When Ni₃TiHf₂ [Pmmn] is calculated with r2SCAN, the ρ × λ (worst axis) is 35.5 ×10⁻¹⁶ Ω m². We ran r2SCAN on PtFe₈Ta₃ [R3m] and found that its elastic constant C11 is 354 GPa, its elastic constant C12 is 128 GPa, its elastic constant C13 is 115 GPa, its elastic constant C33 is 362 GPa, its elastic constant C44 is 93.1 GPa and its elastic constant C14 is -23.0 GPa. When interstitial Ca in alpha-CaAlF5 [C2/c] is calculated with DD-RSH-CAM (remark: further charges may be stable), the (+2/+1) CTL above the VBM is 11.72 eV, the (+2/+1) CTL below the CBM is 2.65 eV, the (+1/0) CTL above the VBM is 12.87 eV and the (+1/0) CTL below the CBM is 1.50 eV. We ran r2SCAN on AuAgBa₄O₆ [Cmcm] and found that its centre of the most intense infrared absorption band is 505 cm⁻¹, its integrated intensity of the strongest infrared absorption band is 1076 km/mol, its combined IR intensity of all vibrational modes is 6573 km/mol and its highest polar LO phonon frequency is 607 cm⁻¹.